Calculated properties

Q: What does r²SCAN give for Ga2Mg3Pd3 [Cmcm, orthorhombic]?
A: The partial DOS of Pd 4d states at E_F per eV and Pd atom is 0.16, the partial DOS of Ga 4s states at E_F per eV and Ga atom is 0.087 and the partial DOS of Ga 4p states at E_F per eV and Ga atom is 0.51.

Q: What does r²SCAN give for Ga2Si2Sr3 [Immm, orthorhombic]?
A: The partial DOS of Sr 4d states at E_F per eV and Sr atom is 0.35, the partial DOS of Ga 4s states at E_F per eV and Ga atom is 0.038, the partial DOS of Ga 4p states at E_F per eV and Ga atom is 0.20 and the partial DOS of Si 3p states at E_F per eV and Si atom is 0.14.

Task: estimate the r²SCAN result for CaMg2Zn6 [Immm, orthorhombic].
Answer: partial DOS of Ca 3d states at E_F per eV and Ca atom 0.45 and partial DOS of Zn 3d states at E_F per eV and Zn atom 0.004

Q: What does r²SCAN give for GdFe6Ga6 [Immm]?
A: The partial DOS of Gd 5d states at E_F per eV and Gd atom is 0.34, the partial DOS of Gd 4f states at E_F per eV and Gd atom is 0.029, the partial DOS of Fe 3d states at E_F per eV and Fe atom is 0.48, the partial DOS of Ga 4s states at E_F per eV and Ga atom is 0.026 and the partial DOS of Ga 4p states at E_F per eV and Ga atom is 0.27.

Q: What does r2SCAN+rVV10 give for LaSb2Ti [P4/nmm, tetragonal]?
A: The partial DOS of La 5d states at E_F per eV and La atom is 0.23, the partial DOS of La 4f states at E_F per eV and La atom is 0.064, the partial DOS of Ti 3d states at E_F per eV and Ti atom is 0.55, the partial DOS of Sb 5s states at E_F per eV and Sb atom is 0.017 and the partial DOS of Sb 5p states at E_F per eV and Sb atom is 0.13.

Q: What does r²SCAN give for Al2FeTi [F-43m, cubic]?
A: The partial DOS of Ti 3d states at E_F per eV and Ti atom is 0.17, the partial DOS of Fe 3d states at E_F per eV and Fe atom is 0.24 and the partial DOS of Al 3p states at E_F per eV and Al atom is 0.063.

Task: estimate the r²SCAN result for Co2Ni3Ir [Cmmm].
Answer: partial DOS of Co 3d states at E_F per eV and Co atom 0.51, partial DOS of Ni 3d states at E_F per eV and Ni atom 0.45 and partial DOS of Ir 5d states at E_F per eV and Ir atom 0.60

Q: What does r²SCAN give for Ge3La2Pd4Sb [P-4m2, tetragonal]?
A: The partial DOS of Sb 5p states at E_F per eV and Sb atom is 0.39.

Task: estimate the r²SCAN result for Ca2GaN [P21/m, monoclinic].
Answer: partial DOS of Ca 3d states at E_F per eV and Ca atom 0.13, partial DOS of Ga 4s states at E_F per eV and Ga atom 0.080, partial DOS of Ga 4p states at E_F per eV and Ga atom 0.84 and partial DOS of N 2p states at E_F per eV and N atom 0.075

Task: estimate the r²SCAN result for AlAuCu2 [I4/mmm, tetragonal].
Answer: partial DOS of Cu 3d states at E_F per eV and Cu atom 0.087, partial DOS of Au 5d states at E_F per eV and Au atom 0.058 and partial DOS of Al 3p states at E_F per eV and Al atom 0.37

Q: What does r²SCAN give for Y2In2AlSn3 [Pmmm]?
A: The partial DOS of Y 4d states at E_F per eV and Y atom is 0.44, the partial DOS of In 5s states at E_F per eV and In atom is 0.10, the partial DOS of In 5p states at E_F per eV and In atom is 0.27, the partial DOS of Al 3p states at E_F per eV and Al atom is 0.32, the partial DOS of Sn 5s states at E_F per eV and Sn atom is 0.078 and the partial DOS of Sn 5p states at E_F per eV and Sn atom is 0.30.

Task: estimate the r²SCAN result for TiTa5Mn4 [P4/mmm].
Answer: partial DOS of Ti 3d states at E_F per eV and Ti atom 0.80, partial DOS of Ta 5d states at E_F per eV and Ta atom 0.27 and partial DOS of Mn 3d states at E_F per eV and Mn atom 0.23

Q: What does r²SCAN give for Co4Ga9La11 [Cmmm, orthorhombic]?
A: The partial DOS of La 5d states at E_F per eV and La atom is 0.59, the partial DOS of La 4f states at E_F per eV and La atom is 0.092, the partial DOS of Co 3d states at E_F per eV and Co atom is 0.71, the partial DOS of Ga 4s states at E_F per eV and Ga atom is 0.017 and the partial DOS of Ga 4p states at E_F per eV and Ga atom is 0.49.

Task: estimate the r²SCAN result for Ga2Mg2Y [I4/mmm, tetragonal].
Answer: partial DOS of Y 4d states at E_F per eV and Y atom 0.73, partial DOS of Ga 4s states at E_F per eV and Ga atom 0.030 and partial DOS of Ga 4p states at E_F per eV and Ga atom 0.27

Task: estimate the r²SCAN result for Ni14RhAu [Amm2].
Answer: partial DOS of Ni 3d states at E_F per eV and Ni atom 0.91, partial DOS of Rh 4d states at E_F per eV and Rh atom 0.75 and partial DOS of Au 5d states at E_F per eV and Au atom 0.19

Task: estimate the r²SCAN result for CuSiY2 [Amm2, orthorhombic].
Answer: partial DOS of Y 4d states at E_F per eV and Y atom 0.95, partial DOS of Cu 3d states at E_F per eV and Cu atom 0.12 and partial DOS of Si 3p states at E_F per eV and Si atom 0.20

Task: estimate the r²SCAN result for AlCaGa [P63mc, hexagonal].
Answer: partial DOS of Ca 3d states at E_F per eV and Ca atom 0.13, partial DOS of Ga 4s states at E_F per eV and Ga atom 0.011, partial DOS of Ga 4p states at E_F per eV and Ga atom 0.075 and partial DOS of Al 3p states at E_F per eV and Al atom 0.065

Q: What does r²SCAN give for GePdSr2 [Amm2, orthorhombic]?
A: The partial DOS of Sr 4d states at E_F per eV and Sr atom is 0.44, the partial DOS of Pd 4d states at E_F per eV and Pd atom is 0.22, the partial DOS of Ge 4s states at E_F per eV and Ge atom is 0.008 and the partial DOS of Ge 4p states at E_F per eV and Ge atom is 0.60.

Task: estimate the r²SCAN result for AtK4O6 [R-3c, rhombohedral].
Answer: partial DOS of At 6p states at E_F per eV and At atom 0.001 and partial DOS of O 2p states at E_F per eV and O atom 0.99

Q: What does r²SCAN give for Ba3Ga2Pb2 [Immm, orthorhombic]?
A: The partial DOS of Ba 5d states at E_F per eV and Ba atom is 0.43, the partial DOS of Ga 4s states at E_F per eV and Ga atom is 0.041, the partial DOS of Ga 4p states at E_F per eV and Ga atom is 0.22, the partial DOS of Pb 6s states at E_F per eV and Pb atom is 0.008 and the partial DOS of Pb 6p states at E_F per eV and Pb atom is 0.16.

Task: estimate the r2SCAN+U result for Cu3NiO6 [Cmmm, orthorhombic].
Answer: partial DOS of Cu 3d states at E_F per eV and Cu atom 0.18, partial DOS of Ni 3d states at E_F per eV and Ni atom 0.12 and partial DOS of O 2p states at E_F per eV and O atom 0.19

Q: What does r²SCAN give for AgLaMgZn [F-43m, cubic]?
A: The partial DOS of La 5d states at E_F per eV and La atom is 0.93, the partial DOS of La 4f states at E_F per eV and La atom is 0.098, the partial DOS of Ag 4d states at E_F per eV and Ag atom is 0.042 and the partial DOS of Zn 3d states at E_F per eV and Zn atom is 0.007.

Q: What does r²SCAN give for Ga5Rh [I4/mcm, tetragonal]?
A: The partial DOS of Rh 4d states at E_F per eV and Rh atom is 0.26, the partial DOS of Ga 4s states at E_F per eV and Ga atom is 0.088 and the partial DOS of Ga 4p states at E_F per eV and Ga atom is 0.30.

Task: estimate the r²SCAN result for Ag5La6Mg [Immm, orthorhombic].
Answer: partial DOS of La 5d states at E_F per eV and La atom 1.15, partial DOS of La 4f states at E_F per eV and La atom 0.11 and partial DOS of Ag 4d states at E_F per eV and Ag atom 0.072

Task: estimate the r²SCAN result for Ni2PdTe4 [Fd-3m, cubic].
Answer: partial DOS of Ni 3d states at E_F per eV and Ni atom 0.58, partial DOS of Pd 4d states at E_F per eV and Pd atom 0.28, partial DOS of Te 5s states at E_F per eV and Te atom 0.040 and partial DOS of Te 5p states at E_F per eV and Te atom 0.45

Q: What does r²SCAN give for Sr2CuGeSi2 [Fmmm]?
A: The partial DOS of Sr 4d states at E_F per eV and Sr atom is 0.14, the partial DOS of Cu 3d states at E_F per eV and Cu atom is 0.031, the partial DOS of Ge 4s states at E_F per eV and Ge atom is 0.002, the partial DOS of Ge 4p states at E_F per eV and Ge atom is 0.098 and the partial DOS of Si 3p states at E_F per eV and Si atom is 0.13.

Task: estimate the r2SCAN+rVV10 result for Bi8Pd3Sr4 [P-4m2, tetragonal].
Answer: partial DOS of Sr 4d states at E_F per eV and Sr atom 0.45, partial DOS of Pd 4d states at E_F per eV and Pd atom 0.35, partial DOS of Bi 6s states at E_F per eV and Bi atom 0.023 and partial DOS of Bi 6p states at E_F per eV and Bi atom 0.68

Q: What does r2SCAN+rVV10 give for Bi5InMg6 [P-1, triclinic]?
A: The partial DOS of In 5s states at E_F per eV and In atom is 0.048, the partial DOS of In 5p states at E_F per eV and In atom is 0.78, the partial DOS of Bi 6s states at E_F per eV and Bi atom is 0.014 and the partial DOS of Bi 6p states at E_F per eV and Bi atom is 0.46.

Task: estimate the r²SCAN result for AlRh2Sr2 [Immm, orthorhombic].
Answer: partial DOS of Sr 4d states at E_F per eV and Sr atom 0.33, partial DOS of Rh 4d states at E_F per eV and Rh atom 0.36 and partial DOS of Al 3p states at E_F per eV and Al atom 0.42

Task: estimate the r²SCAN result for ordered CoAs0.5P0.5 [Pmn21, orthorhombic].
Answer: partial DOS of Co 3d states at E_F per eV and Co atom 0.42, partial DOS of As 4s states at E_F per eV and As atom 0.038, partial DOS of As 4p states at E_F per eV and As atom 0.17 and partial DOS of P 3p states at E_F per eV and P atom 0.15

Task: estimate the r²SCAN result for As4V7 [C2/m, monoclinic].
Answer: partial DOS of V 3d states at E_F per eV and V atom 0.92, partial DOS of As 4s states at E_F per eV and As atom 0.011 and partial DOS of As 4p states at E_F per eV and As atom 0.086

Task: estimate the r²SCAN result for Pd3Sn2S2 [I213].
Answer: partial DOS of Pd 4d states at E_F per eV and Pd atom 0.26, partial DOS of Sn 5s states at E_F per eV and Sn atom 0.22, partial DOS of Sn 5p states at E_F per eV and Sn atom 0.24 and partial DOS of S 3p states at E_F per eV and S atom 0.28